Calculated properties

iron nickel silicide (FeNi14Si) (P4/mmm, #123)
functional: r2SCAN
ω_p: 4.62 eV
√⟨v_F²⟩: 2.76 ×10⁵ m/s
electrical resistivity times electron MFP: 9.72 ×10⁻¹⁶ Ω m²
minimum plasma frequency: 4.55 eV
max. plasma freq.: 4.66 eV
resistivity scaling figure of merit ρλ for the best axis: 9.33 ×10⁻¹⁶ Ω m²

ordered Mg1.5Zn0.5Pd3 (P21/m, #11)
functional: r2SCAN
ω_p: 4.51 eV
√⟨v_F²⟩: 6.26 ×10⁵ m/s
electrical resistivity times electron MFP: 16.0 ×10⁻¹⁶ Ω m²
minimum plasma frequency: 3.84 eV
max. plasma freq.: 4.89 eV
resistivity scaling figure of merit ρλ for the best axis: 13.4 ×10⁻¹⁶ Ω m²